We ran r2SCAN+U+rVV10 on Cs3MnCl5 (cesium manganese chloride) [I4/mcm] and found that its bulk modulus is 16 GPa.

When ilmenite NaSbO3 [R-3] is calculated with DFT (r2SCAN), the bulk modulus is 85 GPa.

We ran PET-OMat-S (machine-learned potential) on Ga2Al5As7 (gallium aluminum arsenide) [R3m] and found that its bulk modulus is 65 GPa.

We ran r2SCAN+U on Ca3BiMn4O12 (calcium bismuth manganese oxide) [Pm] and found that its bulk modulus is 179 GPa.

When filled skutterudite LaRu4Sb12 is calculated with optB86b-vdW, the bulk modulus is 100 GPa. Experiment gives it a bulk modulus of 98 GPa (filled skutterudite).

We ran DFT (r2SCAN) on Sc3Ta2C4 [C2/m] and found that its bulk modulus is 164 GPa.

We ran DFT (r2SCAN) on CoRuGa2 intermetallic [P4/mmm] and found that its bulk modulus is 194 GPa.

When Y3CSb [P4/mbm] is calculated with DFT (r2SCAN), the bulk modulus is 86 GPa.

When AgMg2BO4 [I-42m] is calculated with DFT (PBEsol), the bulk modulus is 144 GPa.

We ran DFT (r2SCAN) on Bi2Si3O9 [P63/m] and found that its bulk modulus is 58 GPa.

When CaLaZn2Ga2 intermetallic [P-3m1] is calculated with DFT (r2SCAN), the bulk modulus is 56 GPa.

When MgTiIrIn [P4mm] is calculated with DFT (r2SCAN), the bulk modulus is 97 GPa.